HfCo4Ga3 [P4/mmm, no. 123] by TM => conventional cell volume 98.44 Å³, number of formula units Z 1
Ba3SrZr2Nb2O12 [I4mm, no. 107] by SevenNet-0 (machine-learned potential) => conventional cell volume 590.5 Å³, number of formula units Z 2
CrMn3O8 [P6_3mc, no. 186] by PBE+U => conventional cell volume 256.6 Å³, number of atoms in the cell 24
GaO [Immm, no. 71] by GFN1-xTB (tight binding) (remark: doubtful: it relaxed to a cell whose proportions differ from the given one's by over 8%) => conventional cell volume 116.4 Å³, number of formula units Z 4
B5N3AsP [Amm2] by GFN1-xTB (tight binding) => conventional cell volume 207.3 Å³, number of atoms in the cell 20
Sc2ZnAl [Fm-3m, no. 225] by HSE => conventional cell volume (16 atoms) 305.7 Å³, volume per atom 19.10 Å³
Sm-type Y by rev-vdW-DF2 => conventional cell volume (hexagonal axes, 9 atoms) 283.8 Å³
Sc2InBN4 [R-3m, no. 166] by PET-OMAD-S (machine-learned potential) => conventional cell volume (hexagonal axes, Z = 3) 241.3 Å³
MgAuSb [F-43m, no. 216] by GGA-PBEsol => conventional cell volume (Z = 4) 269.0 Å³
TiLi [Pm-3m] by r²SCAN (remark: doubtful) => conventional cell volume (Z = 1) 33.09 Å³, volume per atom 16.55 Å³
HfIrSn [F-43m] by HSE => conventional cell volume (12 atoms) 253.3 Å³, volume per atom 21.11 Å³
C4H4O2 [P2_1, no. 4] by HSE06+D3 => conventional cell volume 203.7 Å³, number of formula units Z 2, volume per atom 10.18 Å³